At the DFT-r2SCAN level, AgCuIn$_2$S$_4$ (silver copper indium sulfide) [I$\bar{4}$] shows an optical dielectric constant of 8.18, an ionic contribution to the dielectric constant of 3.02, a refr. index of 2.86, an optical birefringence of 0.001, a below-bandgap Fresnel reflectance of 0.232 and an electronic polarizability volume of 30.7 Å³ per formula unit.